First-principles data

monoclinic FeMnF5 in C2/c
functional: r2SCAN+U
cell volume: 368.5 Å³
number of atoms in the cell: 28

1T'-molybdenum ditelluride
functional: r2SCAN+D3(BJ)
unit cell volume (12 atoms): 308.5 Å³
volume per atom: 25.71 Å³

monoclinic HgAg2SiSe3S in Cm
functional: r2SCAN+rVV10
conventional cell volume (16 atoms): 387.8 Å³

Cu2V7S12 in P-1
functional: DFT-r2SCAN
cell volume (Z = 1): 347.8 Å³

rhombohedral Ti2CN in R-3m
functional: PET-MAD-S 1.6 (machine-learned potential)
unit cell volume (hexagonal axes): 118.4 Å³
number of atoms in the cell: 12
volume per atom: 9.868 Å³

hexagonal SnLiSr in P-6m2
functional: r2SCAN+SOC
volume of the unit cell: 85.47 Å³
number of formula units Z: 1
volume per atom: 28.49 Å³

alpha-sodium disulfide
functional: PET-OMat-S (machine-learned potential)
unit-cell volume (12 atoms): 275.2 Å³

monoclinic Zn2Cd3S5 in Cm
functional: Stillinger-Weber (force field)
cell volume V: 454.0 Å³
number of formula units Z: 2

B1-molybdenum mononitride
functional: DFT-r2SCAN
unit cell volume: 80.83 Å³
number of formula units Z: 4
volume per atom: 10.10 Å³

monoclinic TmSm2Cs3Se6 in C2/m
functional: r2SCAN+rVV10
unit cell volume: 778.6 Å³
number of formula units Z: 2

monoclinic Sn2CdMgCs4 in C2/m
functional: DFT-PBEsol
unit cell volume (16 atoms): 714.2 Å³
volume per atom: 44.64 Å³

monoclinic Ni7PtGe7Si in Cm
functional: DFT-r2SCAN
volume of the unit cell (32 atoms): 433.2 Å³